Simulation summary

Compound; Space group; Theory; Result
monoclinic Bi2Te2Se; P2_1/m, monoclinic; r2SCAN+rVV10; "Bi–Se nearest-neighbor distance 2.82 Å; Bi–Te nearest-neighbor distance 3.02 Å"
orthorhombic K2NaInSb2; Cmce, orthorhombic; r2SCAN+rVV10; "In–Sb nearest-neighbor distance 2.91 Å; Na–Sb nearest-neighbor distance 3.07 Å; K–Sb nearest-neighbor distance 3.57 Å"
tetragonal Y2AuIn8; P4/mmm, tetragonal; r2SCAN meta-GGA; "Au–In nearest-neighbor distance 2.84 Å; NN In–In separation 3.17 Å; Y–In nearest-neighbor distance 3.24 Å"
Sr2NiNpS5; Cmc21; r2SCAN meta-GGA; "Ni–S nearest-neighbor distance 2.24 Å; Np–S nearest-neighbor distance 2.63 Å; Sr–S nearest-neighbor distance 2.96 Å"
Ba3Sn2Bi3; C2/m; r2SCAN+rVV10; "NN Sn–Sn separation 2.96 Å; Sn–Bi nearest-neighbor distance 2.99 Å; NN Bi–Bi separation 3.45 Å; Ba–Sn nearest-neighbor distance 3.53 Å; Ba–Bi nearest-neighbor distance 3.55 Å"
cubic V6FePt; Pm-3, cubic; r2SCAN meta-GGA; "NN V–V separation 2.31 Å; V–Fe nearest-neighbor distance 2.63 Å; V–Pt nearest-neighbor distance 2.65 Å"
monoclinic CrTi2S6; C2/m, monoclinic; r2SCAN+rVV10; "Ti–S nearest-neighbor distance 2.36 Å; Cr–S nearest-neighbor distance 2.37 Å"
monoclinic ThRhH4; P2_1/m, monoclinic; r2SCAN meta-GGA; "Rh–H nearest-neighbor distance 1.73 Å; Th–H nearest-neighbor distance 2.44 Å"